Formula  Symmetry  Functional  Surface energy γ of the lowest-energy face in its most stable termination [J/m2]  Electron work function for the energetically most favorable surface orientation and termination [eV]
TaMoN  P4/nmm  DFT-r2SCAN  1.43  2.68